Calculations on Ga3Al2Sb4As [R3m] with PET-OMAD-S (machine-learned potential) yield a unit-cell volume (hexagonal axes) of 828.1 Å³ and a number of atoms in the cell of 30.

With DFT (PBEsol), we obtain for PuGe [Pnma] a unit cell volume (Z = 4) of 176.7 Å³.

With r2SCAN meta-GGA, we obtain for HfAl8C7 [R-3m] a unit cell volume (hexagonal axes) of 1111 Å³ and a number of formula units Z of 6.

Calculations on B5P3AsSb [R3m] with DFT (PBEsol) (remark: doubtful: it relaxed to a cell whose proportions differ from the given one's by over 8%) yield a cell volume (hexagonal axes) of 395.8 Å³ and a number of atoms in the cell of 30.